DFT results

MnS2 (space group Pmn21) was studied in r2SCAN+rVV10, where its conventional cell volume (12 atoms) equals 219.2 Å³.

orthorhombic Hf2Nb3Ge4 (space group Pnma) was studied in DFT (r2SCAN), where its unit cell volume (36 atoms) equals 623.2 Å³ and its volume per atom equals 17.31 Å³.

orthorhombic Y3GaO6 (space group Cmc21) was studied in DFT-PBEsol, where its cell volume equals 521.6 Å³, its number of atoms in the cell equals 40 and its volume per atom equals 13.04 Å³.

trigonal TaNb3VN5 (space group P3m1) was studied in DFT-PBEsol, where its unit cell volume equals 102.3 Å³ and its number of atoms in the cell equals 10.

CrHfCN (space group P4/mmm) was studied in DFT-PBE, where its unit cell volume (4 atoms) equals 42.88 Å³.

Sc4IrCu3 (space group P4/mmm) was studied in PET-MAD-S 1.6 (machine-learned potential), where its volume of the conventional unit cell equals 135.9 Å³ and its number of atoms in the cell equals 8.

Li3Pt4Ge (space group R-3m) was studied in DFT (r2SCAN), where its volume of the conventional unit cell (hexagonal axes, 24 atoms) equals 312.5 Å³ and its volume per atom equals 13.02 Å³.

monoclinic Zr2Cu2GeSi (space group P21/m) was studied in DFT (r2SCAN), where its unit cell volume equals 189.2 Å³ and its number of atoms in the cell equals 12.

Within DFT-PBEsol, tetragonal FeNiZn4Cd2 (space group P4/mmm) is found to have a conventional cell volume (Z = 1) of 114.0 Å³.

cubic LiTbPb (space group F-43m) was studied in DFT-PBEsol, where its conventional cell volume (Z = 4) equals 290.1 Å³.

Within r2SCAN+rVV10, tetragonal CaSiN2 (calcium silicon nitride) (space group I-42d) is found to have a unit cell volume (Z = 4) of 190.1 Å³ and a volume per atom of 11.88 Å³.

Within DFT (r2SCAN), hexagonal Zr6FeAl2 (space group P-62m) is found to have a unit cell volume (9 atoms) of 182.5 Å³.

cubic NaCaCoH6 (space group F-43m) was studied in LAK, where its conventional cell volume equals 339.8 Å³ and its number of formula units Z equals 4.

Within DFT (r2SCAN), hexagonal Cd2SSe (space group P63mc) is found to have a cell volume (8 atoms) of 215.9 Å³.

orthorhombic Pb6S2TeSe3 (space group Amm2) was studied in hybrid DFT (HSE06), where its volume of the conventional unit cell (Z = 2) equals 710.1 Å³ and its volume per atom equals 29.59 Å³.

monoclinic Al5GaNP3As2 (space group Pm) was studied in DFT-PBEsol, where its unit cell volume equals 230.4 Å³ and its number of formula units Z equals 1.

Within DFT (r2SCAN), trigonal LaY2LuO6 (space group P3m1) is found to have a volume of the conventional unit cell of 140.4 Å³ and a number of formula units Z of 1.

Within PET-MAD-S 1.6 (machine-learned potential), tetragonal Ba4MgIn (space group P4/mmm) is found to have a volume of the conventional unit cell (6 atoms) of 290.2 Å³.

orthorhombic BaLa6Al2ThN6 (space group Amm2) was studied in DFT (r2SCAN), where its cell volume V (32 atoms) equals 673.6 Å³.

Within DFT (r2SCAN), NiAs-type RhBi (space group P63/mmc) is found to have a cell volume V (4 atoms) of 84.19 Å³.

monoclinic YScS3 (space group C2/m) was studied in optPBE-vdW, where its unit cell volume equals 479.9 Å³ and its number of atoms in the cell equals 20.

tetragonal Ta2CrB2 (space group P4/mbm) was studied in DFT-PBEsol, where its unit-cell volume (10 atoms) equals 111.3 Å³.

Within MACE-MPA-0 (machine-learned potential), HfGe2SnO8 (space group P-4m2) is found to have a unit cell volume (12 atoms) of 131.2 Å³.

Within DFT (r2SCAN), CdSnSi2O6 (space group C2/c) is found to have a unit cell volume of 514.3 Å³ and a number of formula units Z of 4.

Within DFT (r2SCAN), orthorhombic MnRhIr2Si2 (space group Pmn21) is found to have a unit cell volume (Z = 2) of 166.6 Å³.

Within DFT (r2SCAN), TiZrO (space group P3m1) is found to have a cell volume (3 atoms) of 42.42 Å³.

Within DFT (r2SCAN), cubic K2NaGaH6 (space group Fm-3m) is found to have a volume of the conventional unit cell of 521.3 Å³, a number of atoms in the cell of 40 and a volume per atom of 13.03 Å³.

orthorhombic MnCoIr2 (space group Pmma) was studied in DFT (r2SCAN), where its cell volume V equals 105.5 Å³, its number of formula units Z equals 2 and its volume per atom equals 13.19 Å³.

tetragonal Hf3SnS8 (space group P-4m2) was studied in PET-OMat-S (machine-learned potential), where its unit-cell volume (Z = 1) equals 254.8 Å³.

trigonal SnSi4C5 (space group P3m1) was studied in DFT-PBEsol, where its volume of the unit cell equals 115.8 Å³, its number of formula units Z equals 1 and its volume per atom equals 11.58 Å³.

Within r2SCAN+rVV10, triclinic RbSeS4 (space group P-1) is found to have a unit-cell volume of 334.2 Å³, a number of formula units Z of 2 and a volume per atom of 27.85 Å³.

Within revTPSS, CuAu II is found to have a cell volume V (40 atoms) of 567.6 Å³ and a volume per atom of 14.19 Å³.